Simulation summary

Ba2PtAu3 in Pmm2 was studied in r2SCAN meta-GGA, where its ΔHf equals -0.79 eV per atom.
Cs3LaF7 in Cm was studied in r2SCAN meta-GGA, where its ΔHf equals -3.19 eV per atom.